Simulation summary

compound	space group	functional	result
Ti3MoRu2	P4/mmm	HSE06	conventional cell volume (6 atoms) 88.00 Å³
CaS3Ti	#221	LDA	conventional cell volume 100.2 Å³; number of formula units Z 1; volume per atom 20.04 Å³
ordered Hf0.5Zr0.5Zn	#225	LDA	conventional cell volume (16 atoms) 267.7 Å³
Ba2Li2S5Zr	#12	PBEsol	conventional cell volume (Z = 2) 450.5 Å³; volume per atom 22.53 Å³
AlGa2PBi2	I-4m2	PBEsol	conventional cell volume 330.0 Å³; number of formula units Z 2
Cu5Ir3	#99	r²SCAN	conventional cell volume 101.7 Å³; number of formula units Z 1; volume per atom 12.72 Å³
BiSSbSe2	#10	LDA	conventional cell volume (10 atoms) 252.6 Å³
CF2N2Sr2	#194	r2SCAN+rVV10	conventional cell volume (Z = 2) 232.3 Å³; volume per atom 16.59 Å³
rock-salt SiC	Fm-3m	r²SCAN	conventional cell volume 65.37 Å³; number of formula units Z 4
CoMnNiPd	#25	PBEsol	conventional cell volume 48.73 Å³; number of formula units Z 1
F4O2Os	#169	r2SCAN+D3(BJ)	conventional cell volume 564.5 Å³; number of atoms in the cell 42
Al3As3Ga4P4	#160	PBEsol	conventional cell volume (hexagonal axes, 42 atoms) 895.1 Å³; volume per atom 21.31 Å³
TiTaVC2	C2	optB88-vdW	conventional cell volume (Z = 2) 121.1 Å³
Xe	#194	LDA	conventional cell volume (2 atoms) 100.0 Å³; volume per atom 50.00 Å³
PtRh2Se6Tl2	#12	r2SCAN+rVV10	conventional cell volume 528.4 Å³; number of atoms in the cell 22; volume per atom 24.02 Å³
Au3Pt2	#166	rMS-RPBEl	conventional cell volume (hexagonal axes, 15 atoms) 242.4 Å³; volume per atom 16.16 Å³
Ac3Al2LiO15Sr2Ta2	#167	r²SCAN	conventional cell volume (hexagonal axes, Z = 6) 1842 Å³; volume per atom 12.28 Å³
CGaRe2	#194	LDA	conventional cell volume (8 atoms) 97.51 Å³
Zr9C	Pc	r²SCAN	conventional cell volume (80 atoms) 1716 Å³
BaP4SrZn4	#164	r2SCANh	conventional cell volume 212.8 Å³; number of formula units Z 1
MnAs2FeO6	R3m	PBE	conventional cell volume (hexagonal axes) 393.9 Å³; number of atoms in the cell 30
Mg6NSi2	#225	r2SCAN-L	conventional cell volume 593.1 Å³; number of atoms in the cell 36
Rh2Sb2VY	#31	r²SCAN	conventional cell volume (Z = 2) 246.4 Å³
PdSc2Ti	#123	LDA	conventional cell volume (Z = 1) 71.35 Å³